Computed values

monoclinic Ga₅InSe₅S [Cm, monoclinic] by r2SCAN+D3(BJ) => cell volume 595.6 Å³, number of formula units Z 2
rhombohedral Ga₄BP₅ [R3m, rhombohedral] by PBEsol => cell volume V (hexagonal axes, Z = 3) 551.0 Å³
Ir4Rh6Ni3Pt [P1] by r²SCAN => unit cell volume (14 atoms) 187.0 Å³
triclinic Mn₅Ni₂O₁₂ [P1̄, triclinic] by PBE => unit cell volume 191.7 Å³, number of formula units Z 1
trigonal Sc₂N [P3̄m1, trigonal] by PBEsol => unit cell volume (3 atoms) 47.36 Å³
TlInAsBr [Fmmm] by LDA => unit cell volume (32 atoms) 864.9 Å³
trigonal Al₂Ga₂YLa [P3̄m1, trigonal] by PET-MAD-S 1.6 (machine-learned potential) => unit cell volume (Z = 1) 136.0 Å³
rhombohedral VCr₃Na₄Se₈ [R3̄m, rhombohedral] by r²SCAN => unit cell volume (hexagonal axes) 998.9 Å³, number of formula units Z 3
gamma-CuTi by PBEsol => conventional cell volume (Z = 2) 55.49 Å³, volume per atom 13.87 Å³
cubic MgS₂ [Pa3̄, cubic] by r2SCAN+rVV10 => volume of the conventional unit cell 225.2 Å³, number of formula units Z 4
Ga2NP [P-6m2] by PBE+D3(BJ) => conventional cell volume 69.09 Å³, number of atoms in the cell 4
orthorhombic RbKCs₂As₆ [Fmm2, orthorhombic] by LDA => unit cell volume 1345 Å³, number of formula units Z 4